Calculated properties

HSE06 predicts that Zn5SSe4 in R3m has a unit cell volume (hexagonal axes) of 675.0 Å³, a number of atoms in the cell of 30 and a volume per atom of 22.50 Å³.

rev-vdW-DF2 gives HfTiSe2Te2 in Pm a unit cell volume (6 atoms) of 155.5 Å³.

r²SCAN gives Os2IrHg2Zn in P4/mmm a unit cell volume of 95.64 Å³, a number of atoms in the cell of 6 and a volume per atom of 15.94 Å³.

HSE06 gives ZnBe2N2 in R-3m a unit cell volume (hexagonal axes, Z = 3) of 133.0 Å³.

GGA-PBEsol predicts that HfZrRh4 in F-43m has a unit cell volume of 383.3 Å³ and a number of formula units Z of 4.

LDA gives VPd5Zn in P4/mmm a unit cell volume of 101.4 Å³ and a number of formula units Z of 1.

r²SCAN predicts that HfPd2Au in P4/mmm has a unit cell volume of 67.80 Å³ and a number of formula units Z of 1.

GGA-PBE predicts that Ag2TaSbO6 in R-3 has a unit cell volume (hexagonal axes) of 370.1 Å³, a number of atoms in the cell of 30 and a volume per atom of 12.34 Å³.

GGA-PBEsol gives NiPt3Al6 in P3m1 a unit cell volume (Z = 1) of 153.2 Å³.

LDA gives CaMgFeH6 in F-43m a unit cell volume (36 atoms) of 283.5 Å³.

r²SCAN gives LaPt2SnSi in P4/nmm a unit cell volume (10 atoms) of 203.2 Å³.

GGA-PBEsol predicts that MoCoSi in F-43m has a unit cell volume (12 atoms) of 165.5 Å³.

r²SCAN gives Zr2IrNiGe4 in Pm a unit cell volume (8 atoms) of 138.4 Å³ and a volume per atom of 17.30 Å³.

rigid-ion Morse (force field) gives Ba2TiSnO6 in Fm-3m a unit cell volume of 536.0 Å³, a number of formula units Z of 4 and a volume per atom of 13.40 Å³.

SevenNet-l3i5 (machine-learned potential) gives HfTi3N4 in Pm-3m a unit cell volume of 81.75 Å³, a number of formula units Z of 1 and a volume per atom of 10.22 Å³.

GGA-PBEsol gives NbC (columbium carbide) in F-43m a unit cell volume of 110.5 Å³ and a number of atoms in the cell of 8.

SevenNet-l3i5 (machine-learned potential) gives YAgS2 in P2/m a unit cell volume (Z = 2) of 187.9 Å³.

PET-OMat-S (machine-learned potential) predicts that Ga2Te5 in I4/m has a unit cell volume (14 atoms) of 475.4 Å³.

GFN1-xTB (tight binding) gives In2PAs in R-3m a unit cell volume (hexagonal axes) of 235.5 Å³ and a number of formula units Z of 3.

r2SCAN+rVV10 gives lime (CaO) a unit cell volume (8 atoms) of 109.2 Å³ and a volume per atom of 13.65 Å³.

r²SCAN predicts that Ti2V3C4 in C2/m has a unit cell volume (Z = 2) of 186.8 Å³.

HSE06 predicts that Y4GaSi3 in Cm has a unit cell volume of 354.6 Å³ and a number of formula units Z of 2.

r²SCAN gives Pt5Au in P4/mmm a unit cell volume of 93.85 Å³ and a number of atoms in the cell of 6.

SOGGA predicts that HfRh in Pmma has a unit cell volume of 199.8 Å³ and a number of formula units Z of 6.